According to SevenNet-l3i5 (machine-learned potential), delafossite silver indium oxide has a unit cell volume (hexagonal axes, 12 atoms) of 185.5 Å³ and a volume per atom of 15.46 Å³.

According to r2SCAN+U, Cu₃NiO(PO₄)₂ (P2₁/c, No. 14) has a volume of the unit cell (60 atoms) of 636.6 Å³.

At the SevenNet-l3i5 (machine-learned potential) level, Rb₂ScInI₄Br₂ (P-1, No. 2) shows a unit cell volume of 437.3 Å³ and a number of formula units Z of 1.

According to SevenNet-l3i5 (machine-learned potential), TiV2NiSi2 (R-3m) has a volume of the unit cell (hexagonal axes) of 279.2 Å³ and a number of formula units Z of 3.

At the DFT-PBEsol level, VGe₂ (vanadium digermanide) (P6₂22, No. 180) shows a unit-cell volume (9 atoms) of 127.9 Å³.

According to HISS, VTl₂F₄ (I4/mmm, No. 139) has a unit cell volume of 244.8 Å³ and a number of atoms in the cell of 14.

According to DFT (r2SCAN), PtS (platinum(II) sulfide) (P6₂22, No. 180) has a unit cell volume (Z = 3) of 102.5 Å³.

At the r2SCAN+rVV10 level, LiBiNpS₄ (Imma, No. 74) shows a cell volume V (Z = 4) of 715.7 Å³.

At the SevenNet-l3i5 (machine-learned potential) level, rocksalt vanadium nitride shows a cell volume of 70.19 Å³, a number of formula units Z of 4 and a volume per atom of 8.774 Å³.

At the r2SCAN+D3(BJ) level, VSSe (P3m1, No. 156) shows a unit-cell volume of 226.2 Å³ and a number of atoms in the cell of 12.

At the r2SCAN+U level, YMg₃₀NiO₃₂ (P4/mmm, No. 123) shows a conventional cell volume (Z = 1) of 610.6 Å³ and a volume per atom of 9.540 Å³.

At the DFT-PBEsol level, FeGa₄Al (I4/mcm, No. 140) shows a unit cell volume (24 atoms) of 372.4 Å³.

According to DFT (r2SCAN), Na₂SeO₄ (sodium selenate) (Fddd, No. 70) has a cell volume V of 771.1 Å³ and a number of atoms in the cell of 56.

According to MACE-MPA-0 (machine-learned potential), CsO₂I (C2/c, No. 15) has a unit cell volume (Z = 4) of 406.2 Å³.

According to hybrid DFT (HSE06), MgRuIrSn (F-43m, No. 216) has a unit cell volume of 246.5 Å³ and a number of atoms in the cell of 16.

According to DFT (r2SCAN), Co₁₆Al₁₄SiB (Cmmm, No. 65) has a unit cell volume of 707.2 Å³, a number of atoms in the cell of 64 and a volume per atom of 11.05 Å³.

According to DFT (r2SCAN), AcRh₂Si (Cmcm, No. 63) has a unit-cell volume of 316.8 Å³ and a number of formula units Z of 4.

At the DFT (LDA) level, Na2TlNbO4 (I-42m) shows a unit cell volume (Z = 2) of 245.3 Å³.

According to DFT-PBE, millerite (NiS) (R3m) has a conventional cell volume (hexagonal axes, 18 atoms) of 249.5 Å³.

At the PET-OMAD-S (machine-learned potential) level, Ga4Al3N3Sb4 (R3m) shows a unit-cell volume (hexagonal axes, Z = 3) of 843.8 Å³ and a volume per atom of 20.09 Å³.

At the r2SCAN+rVV10 level, Rb2Ge3Br8 (C2/m) shows a volume of the unit cell of 906.1 Å³ and a number of atoms in the cell of 26.

At the r2SCAN+U level, Mn₃V₂Si₃O₁₂ (P-1, No. 2) shows a cell volume of 831.2 Å³ and a number of atoms in the cell of 80.

At the DFT-PBEsol level, CaCu₂Si₂ (I4/mmm, No. 139) shows a unit-cell volume (Z = 2) of 157.3 Å³ and a volume per atom of 15.73 Å³.

According to DFT (r2SCAN), orthorhombic Cu₃AsS₄ has a volume of the conventional unit cell (16 atoms) of 289.1 Å³ and a volume per atom of 18.07 Å³.

According to PET-OMAD-S (machine-learned potential), SnO2 (P42/nmc) has a unit cell volume of 68.58 Å³ and a number of formula units Z of 2.

At the DFT (r2SCAN) level, BaLa₂HfO₆ (R3, No. 146) shows a cell volume V (hexagonal axes, Z = 3) of 507.2 Å³.

At the HSE12s level, Sc₅GeSe₅ (C2/m, No. 12) shows a cell volume V of 483.7 Å³ and a number of atoms in the cell of 22.

According to mBEEF, Ir₃S₈ (R-3, No. 148) has a cell volume (hexagonal axes) of 543.0 Å³, a number of formula units Z of 3 and a volume per atom of 16.45 Å³.

At the MACE-MPA-0 (machine-learned potential) level, BaSnZr₂O₆ (Pmm2, No. 25) shows a unit cell volume of 153.7 Å³ and a number of formula units Z of 1.

At the DFT (r2SCAN) level, Y₃Cu₂Al (P4/mmm, No. 123) shows a conventional cell volume (Z = 1) of 130.3 Å³ and a volume per atom of 21.72 Å³.

According to DFT (r2SCAN), CoRh₂Ga₄ (R-3m, No. 166) has a conventional cell volume (hexagonal axes) of 302.2 Å³ and a number of atoms in the cell of 21.

According to r2SCAN+rVV10, Sm2NBr2Cl (C2/m) has a volume of the unit cell (Z = 4) of 594.7 Å³ and a volume per atom of 24.78 Å³.